First-principles data

crystal  space group  functional  result
CaZnP  C2/m  r2SCAN meta-GGA  volume of the unit cell 253.1 Å³; number of formula units Z 4
rock-salt SiC  Fm-3m  PET-OMAD-S (machine-learned potential)  volume of the unit cell 65.78 Å³; number of formula units Z 4; volume per atom 8.222 Å³
ZrAlSe  P4/nmm  r²SCAN+rVV10  volume of the unit cell 118.4 Å³; number of atoms in the cell 6; volume per atom 19.73 Å³
triclinic VK2SeS2  P-1, no. 2  r²SCAN+rVV10  volume of the unit cell 334.9 Å³; number of atoms in the cell 12; volume per atom 27.91 Å³
trigonal AlGa2InSb4  P3m1, no. 156  r²SCAN+D3(BJ)  volume of the unit cell 240.8 Å³; number of formula units Z 1
triclinic AlGa2AsSe3  P1, no. 1  HSEsol  volume of the unit cell (7 atoms) 163.9 Å³
hexagonal Pt2AgTi  P-6m2, no. 187  PET-OMat-S (machine-learned potential)  volume of the unit cell (Z = 1) 64.88 Å³
tetragonal BiCdBaBr  P4/nmm, no. 129  vdW-DF-C09  volume of the unit cell (Z = 2) 246.8 Å³
monoclinic IrTiSi2  P21/m, no. 11  DFT (PBEsol)  volume of the unit cell 111.6 Å³; number of atoms in the cell 8; volume per atom 13.95 Å³
trigonal In2SbTe3  P-3m1, no. 164  r²SCAN+rVV10  volume of the unit cell 372.4 Å³; number of atoms in the cell 12
monoclinic Zr6Pb2C3Bi4  C2/m, no. 12  r2SCAN meta-GGA  volume of the unit cell 699.6 Å³; number of atoms in the cell 30
NbNi15Sb4  C2/m  r2SCAN meta-GGA  volume of the unit cell (40 atoms) 497.2 Å³; volume per atom 12.43 Å³